First-principles data

When a two-dimensional structure of ZrSeHI (parallel-stacked bilayer, Se on top of H) is calculated with r2SCAN+D3(BJ), the interlayer binding energy of the bilayer is 0.315 J m⁻². When a sheet of PbAt2 (two layers, turned 180°, At over At) is calculated with rVV10, the interlayer binding energy of the bilayer is 0.176 J m⁻². When a two-dimensional structure of silicon phosphide (two monolayers in the same orientation, phosphorus above phosphorus) is calculated with vdW-DF3-opt2, the interlayer binding energy of the bilayer is 0.204 J m⁻². When a two-dimensional structure of ordered InSe₀.₅S₀.₅ (bilayer, one layer rotated by 180°, S directly above Se) is calculated with PET-OMAD-S+D3(BJ) (machine-learned potential), the interlayer binding energy of the bilayer is 0.305 J m⁻².